Calculated properties

Calculations on orthorhombic Cu2OSe (space group Cmcm, orthorhombic) with r2SCAN yield a Cu 3d orbital occupancy per atom of 9.5, a barycentre of the filled part of the Cu 3d band referenced to the Fermi energy of -2.59 eV, an O 2p orbital occupancy per atom of 5.1, a barycentre of the filled part of the O 2p band referenced to the Fermi energy of -4.85 eV, a Se 4p orbital occupancy per atom of 4.6 and a barycentre of the filled part of the Se 4p band referenced to the Fermi energy of -3.62 eV.
Calculations on trigonal BaTaTeO6 (space group P-31c, trigonal) with r2SCAN yield a Te 5p orbital occupancy per atom of 1.4, a barycentre of the filled part of the Te 5p band referenced to the Fermi energy of -7.63 eV, an O 2p orbital occupancy per atom of 4.9 and a barycentre of the filled part of the O 2p band referenced to the Fermi energy of -4.84 eV.
Calculations on monoclinic C16H12I2N4 (space group P21/c, monoclinic) with r2SCAN+rVV10 yield an I 5p orbital occupancy per atom of 4.9 and an occupied I 5p band center relative to the valence band maximum of -1.66 eV.
With r2SCAN+rVV10, we obtain for rocksalt LiI an I 5p orbital occupancy per atom of 5.7 and an occupied I 5p band center relative to the valence band maximum of -1.39 eV.
Calculations on orthorhombic Mg5ZrPd6 (space group Immm, orthorhombic) with r2SCAN yield a Zr 4d orbital occupancy per atom of 3.0, a barycentre of the filled part of the Zr 4d band referenced to the Fermi energy of -3.02 eV, a Pd 4d orbital occupancy per atom of 9.5 and a barycentre of the filled part of the Pd 4d band referenced to the Fermi energy of -3.42 eV.
Calculations on C14 LuTc2 with r2SCAN yield a Lu 5d orbital occupancy per atom of 2.2, a barycentre of the filled part of the Lu 5d band referenced to the Fermi energy of -2.18 eV, a Lu 4f orbital occupancy per atom of 14, a barycentre of the filled part of the Lu 4f band referenced to the Fermi energy of -4.19 eV, a Tc 4d orbital occupancy per atom of 6.1 and a barycentre of the filled part of the Tc 4d band referenced to the Fermi energy of -2.53 eV.
Calculations on hexagonal La3RuIn3Ge2 (space group P-62m, hexagonal) with r2SCAN yield an In 5s orbital occupancy per atom of 1.1, a barycentre of the filled part of the In 5s band referenced to the Fermi energy of -5.75 eV, an In 5p orbital occupancy per atom of 1.9, a barycentre of the filled part of the In 5p band referenced to the Fermi energy of -2.76 eV, a Ge 4s orbital occupancy per atom of 1.3 and a barycentre of the filled part of the Ge 4s band referenced to the Fermi energy of -8.35 eV.
With r2SCAN, we obtain for monoclinic Ce(SH)2Br (space group P21/m, monoclinic) a Ce 5d orbital occupancy per atom of 1.6, a Ce 4f orbital occupancy per atom of 1.2, an occupied Ce 4f band center relative to the valence band maximum of -0.17 eV, a H 1s orbital occupancy per atom of 0.5, an occupied H 1s band center relative to the valence band maximum of -5.77 eV and a S 3p orbital occupancy per atom of 4.6.
With r2SCAN+rVV10, we obtain for C12H20Cl8N2Ni3O2 (space group P-1) a N 2p orbital occupancy per atom of 3.3, an occupied N 2p band center relative to the valence band maximum of -7.01 eV, a H 1s orbital occupancy per atom of 0.6, an occupied H 1s band center relative to the valence band maximum of -6.18 eV, a Ni 3d orbital occupancy per atom of 8.3 and an occupied Ni 3d band center relative to the valence band maximum of -1.58 eV.
Calculations on hcp Y (space group P63/mmc, hexagonal) with r2SCAN yield an Y 4d orbital occupancy per atom of 2.0 and a barycentre of the filled part of the Y 4d band referenced to the Fermi energy of -0.98 eV.
With r2SCAN+rVV10, we obtain for tetragonal Na2TlSbS4 (space group P-421c, tetragonal) a Tl 6s orbital occupancy per atom of 1.9, an occupied Tl 6s band center relative to the valence band maximum of -3.77 eV, a Tl 6p orbital occupancy per atom of 1.0, a Sb 5s orbital occupancy per atom of 1.3, an occupied Sb 5s band center relative to the valence band maximum of -10.55 eV and a Sb 5p orbital occupancy per atom of 2.5.
Calculations on monoclinic MoNi2Pt6 (space group C2/m, monoclinic) with r2SCAN yield a Mo 4d orbital occupancy per atom of 5.1, a barycentre of the filled part of the Mo 4d band referenced to the Fermi energy of -3.67 eV, a Ni 3d orbital occupancy per atom of 8.8, a barycentre of the filled part of the Ni 3d band referenced to the Fermi energy of -1.60 eV, a Pt 5d orbital occupancy per atom of 8.9 and a barycentre of the filled part of the Pt 5d band referenced to the Fermi energy of -3.89 eV.